Q: What does PBEsol give for monoclinic Al$_2$Ba$_2$O$_5$ in C2/m?
A: The unit cell volume (Z = 2) is 250.4 Å³.

Task: estimate the r2SCAN result for monoclinic Al$_4$SbPAs$_2$ in Pm.
Answer: unit cell volume 190.4 Å³, number of formula units Z 1 and volume per atom 23.79 Å³

Q: What does r2SCAN give for triclinic FeCoNiCuSr$_2$N$_4$ in P1?
A: The volume of the conventional unit cell (10 atoms) is 138.4 Å³.

Q: What does PBE give for trigonal ordered In$_{0.5}$Ga$_{0.5}$P in P3m1?
A: The cell volume is 94.44 Å³, the number of atoms in the cell is 4 and the volume per atom is 23.61 Å³.

Q: What does MS2 give for zinc-blende HgSe in F-43m?
A: The volume of the conventional unit cell is 234.4 Å³ and the number of formula units Z is 4.

Q: What does r2SCAN+rVV10 give for Sc2HfSe4 in P21/m?
A: The cell volume is 309.3 Å³ and the number of formula units Z is 2.

Task: estimate the MACE-MPA-0 (machine-learned potential) result for hexagonal SnCuY$_3$Se$_7$ in P6$_3$.
Answer: unit cell volume (24 atoms) 597.3 Å³ and volume per atom 24.89 Å³

Q: What does r2SCAN give for tetragonal Al$_5$Lu$_4$Eu$_2$ in I4/mmm?
A: The volume of the conventional unit cell is 525.1 Å³ and the number of atoms in the cell is 22.

Q: What does LDA give for orthorhombic NiPtMo$_2$ in Pmmm?
A: The unit-cell volume is 54.25 Å³, the number of atoms in the cell is 4 and the volume per atom is 13.56 Å³.

Task: estimate the r2SCAN result for monoclinic ordered YAl$_{0.5}$Ga$_{0.5}$N$_2$ in C2/m.
Answer: cell volume (16 atoms) 187.0 Å³ and volume per atom 11.69 Å³

Task: estimate the r2SCAN result for tetragonal MgKSbTe in P4/nmm.
Answer: volume of the conventional unit cell (Z = 2) 270.6 Å³ and volume per atom 33.82 Å³

Task: estimate the r2SCAN+rVV10 result for orthorhombic BiBrF$_2$ in Aem2.
Answer: volume of the unit cell 334.7 Å³ and number of formula units Z 4